1. Al2 Co6 Zn5 (P63/mmc): DFT-PBE cell volume V 338.8 Å³, number of atoms in the cell 26
2. Hf1 Sb2 Se5 (P-3m1): r2SCAN+D4 conventional cell volume 216.4 Å³, number of atoms in the cell 8, volume per atom 27.05 Å³
3. C2 Ge1 Si9 (P3m1): DFT-PBE cell volume 211.3 Å³, number of formula units Z 1
4. Ca2 Nb1 O6 Sc1 (Fm-3m): DFT (LDA) unit cell volume (40 atoms) 490.5 Å³, volume per atom 12.26 Å³
5. rock-salt YAs (Fm-3m): LAK cell volume V 204.4 Å³, number of formula units Z 4
6. Cd1 Np3 Rb2 S8 (Cm): r2SCAN+rVV10 unit-cell volume 883.4 Å³, number of atoms in the cell 28
7. N4 Ta3 W1 (P-3m1): DFT (LDA) cell volume V (8 atoms) 82.64 Å³, volume per atom 10.33 Å³
8. Sc2Hf2O7 (C2/m): DFT-r2SCAN cell volume 318.6 Å³, number of atoms in the cell 22
9. Cd1 O1 (P42/mnm): WC unit cell volume 135.9 Å³, number of formula units Z 4
10. Ba2 Sn1 Zn3 (Pmm2): PET-OMat-S (machine-learned potential) cell volume 187.6 Å³, number of atoms in the cell 6
11. KAgNiP2 (I-4m2): DFT-PBEsol volume of the conventional unit cell 169.2 Å³, number of atoms in the cell 10
12. Al1 N1 Zr6 (R-3): DFT-r2SCAN unit cell volume (hexagonal axes, Z = 3) 480.2 Å³
13. cubic Hf3N4 (I-43d): PET-OMat-S (machine-learned potential) volume of the unit cell 302.8 Å³, number of formula units Z 4
14. Hg1 P4 Pd1 (Pc): PET-MAD-S 1.6 (machine-learned potential) unit cell volume 221.7 Å³, number of atoms in the cell 12
15. ordered In0.5Al0.5S0.5Se0.5 (Pm): r2SCAN+D3(BJ) volume of the unit cell 205.0 Å³, number of atoms in the cell 8
16. CaYNiH5 (P21/m): DFT-r2SCAN unit cell volume (Z = 2) 161.3 Å³
17. In1 Si1 Ti1 (Cmcm): DFT-PBEsol unit cell volume (Z = 4) 204.5 Å³
18. calcium ferrite-type CaAl2O4 (Pnma): r2SCAN+rVV10 unit cell volume (28 atoms) 261.0 Å³, volume per atom 9.320 Å³
19. Br3 Ga1 (P21/c): B3LYP (remark: it relaxed far from the starting structure) unit cell volume 2122 Å³, number of atoms in the cell 16
20. Al2 Co2 Cu1 Ir1 Mn2 (Fmm2): DFT-PBEsol volume of the unit cell 777.0 Å³, number of formula units Z 8
21. ordered Mg0.375Cd0.5Hg0.125Te (Pm): MACE-MPA-0 (machine-learned potential) cell volume 578.0 Å³, number of atoms in the cell 16, volume per atom 36.13 Å³
22. cementite (Fe3C): BLYP volume of the unit cell 158.9 Å³, number of formula units Z 4
23. Ge2 In1 Sc1 Te5 (P3m1): rev-vdW-DF2 volume of the unit cell 261.1 Å³, number of atoms in the cell 9
24. Ca1 Pd1 Sr3 (Fmm2): DFT-HSE06 volume of the conventional unit cell (20 atoms) 890.7 Å³
25. K3 Na1 Si4 (P21/c): DFT-r2SCAN cell volume 982.4 Å³, number of formula units Z 4
26. La1 Mo1 N3 (Cmcm): DFT-HSE06 volume of the unit cell (Z = 4) 301.3 Å³
27. Ge2SnS2Te (Cm): DFT-r2SCAN (remark: doubtful: it relaxed to a cell whose proportions differ from the given one's by over 8%) unit cell volume 300.4 Å³, number of atoms in the cell 12, volume per atom 25.04 Å³
28. BeAl2SiN4 (I-4): r2SCAN+rVV10 unit cell volume (Z = 2) 149.1 Å³, volume per atom 9.320 Å³
29. B4 Cr1 Mo3 (Cm): DFT-PBEsol conventional cell volume (16 atoms) 155.7 Å³
30. Lu1 S2 Ta1 (P-6m2): DFT-r2SCAN volume of the conventional unit cell (Z = 1) 83.61 Å³
31. KHgF3 (Pm-3m): DFT-PBEsol volume of the unit cell (Z = 1) 92.63 Å³, volume per atom 18.53 Å³
32. ordered Sn0.25Si0.75O2 (C2/m): SevenNet-l3i5 (machine-learned potential) volume of the unit cell (24 atoms) 216.3 Å³